formula	symmetry	method	result
Fe5Co2Ni3	P2/m, No. 10	PET-OMat-S (machine-learned potential)	cell volume V 112.3 Å³; number of atoms in the cell 10; volume per atom 11.23 Å³
NaPSeS2	P21	r2SCAN	cell volume V 252.9 Å³; number of atoms in the cell 10
Cd3HgSeTe3	R3m, No. 160	LDA	cell volume V (hexagonal axes) 771.2 Å³; number of formula units Z 3
SrAu2SiS4	I222, No. 23	r2SCAN	cell volume V (Z = 2) 380.9 Å³